Calculated properties

rhombohedral Ca2Ir3Ge (R-3m)
functional: DFT-r2SCAN
main component V_zz of the EFG tensor at Ca: -0.90 ×10²¹ V/m²
EFG asymmetry parameter η at the Ca site: 0.00
Ca quadrupolar coupling constant C_Q (absolute value): 0.891 MHz
highest zero-field quadrupole resonance frequency of the Ca nuclei: 0.191 MHz
main component V_zz of the EFG tensor at Ge: -5.18 ×10²¹ V/m²
EFG asymmetry parameter η at the Ge site: 0.00

monoclinic La2Ti3O9 (C2/m), conduction electrons
functional: HSE06+SOC
thermopower S with 1e+18 carriers/cm³ at 900 K: -668 μV/K
thermopower S with 1e+19 carriers/cm³ at 900 K: -470 μV/K
thermopower S with 1e+20 carriers/cm³ at 900 K: -275 μV/K
thermopower S with 1e+21 carriers/cm³ at 900 K: -104 μV/K

monoclinic SrIBr (strontium bromide iodide) (C2/m)
functional: r2SCAN+rVV10
hole effective mass at 14° from the normal to the bc plane: 0.70 m₀
m_h at 14° to [001]: 2.5 m₀
hole effective mass along the b axis: 2.9 m₀

tetragonal LuTaO4 (lutetium tantalate) (I41/a), Ta interstitial
functional: r2SCAN with HSE06 band edges
remark: further charges may be stable; From another starting structure this defect rearranged the whole cell, so a lower form exists, its energies are upper limits, and its levels may be wrong
(-/0) level relative to the valence band maximum: 4.93 eV
(-/0) level's depth below the conduction band minimum: 1.08 eV